r²SCAN run on Zn(OH)₂·H₂O (P1) finished: maximum thickness-mode coupling k_t² for longitudinal bulk acoustic waves = 12.8 %, maximum longitudinal piezoelectric strain coefficient = 15.7 pC/N, maximum longitudinal piezoelectric stress coefficient = 0.53 C m⁻², maximum effective transverse piezoelectric coefficient e31,f = 0.31 C m⁻², largest g_33 over all crystal orientations = 303.4 mV m/N, maximum piezoelectric energy-harvesting FOM (e31,f)²/(ε_0ε_r) = 1.8 GPa
r²SCAN run on Li₂O₆WZr (R3) finished: maximum thickness-mode coupling k_t² for longitudinal bulk acoustic waves = 12.1 %, maximum longitudinal piezoelectric strain coefficient = 17.4 pC/N, maximum longitudinal piezoelectric stress coefficient = 3.21 C m⁻², maximum effective transverse piezoelectric coefficient e31,f = 2.42 C m⁻², largest g_33 over all crystal orientations = 43.0 mV m/N, maximum piezoelectric energy-harvesting FOM (e31,f)²/(ε_0ε_r) = 16.8 GPa
r²SCAN run on sodalite-type Al₆Ca₄O₁₃ finished: maximum thickness-mode coupling k_t² for longitudinal bulk acoustic waves = 1.7 %, maximum longitudinal piezoelectric strain coefficient = 4.9 pC/N, maximum longitudinal piezoelectric stress coefficient = 0.39 C m⁻², maximum effective transverse piezoelectric coefficient e31,f = 0.40 C m⁻², largest g_33 over all crystal orientations = 83.4 mV m/N, maximum piezoelectric energy-harvesting FOM (e31,f)²/(ε_0ε_r) = 2.7 GPa